ScMgHf (P4/nmm) by r2SCAN => DOS at the Fermi level 0.71 per eV per atom
Na3TmY2S6 (C2/m) by r2SCAN => electron effective mass along the a axis 0.51 mₑ, electron mass parallel to the b-axis 0.51 mₑ, effective electron mass along c* 0.74 mₑ
Ba1 Bi2 Mo4 O16 (C2/c) by r2SCAN => root-mean-square displacement of Ba along one axis at 298 K 0.117 Å, root-mean-square displacement of Bi along one axis at 298 K 0.102 Å, root-mean-square displacement of Mo along one axis at 298 K 0.094 Å, root-mean-square displacement of O along one axis at 298 K 0.119 Å
skutterudite rhodium triarsenide by rVV10 => bulk modulus K 107 GPa [experimental value: bulk modulus = 130 GPa (skutterudite)]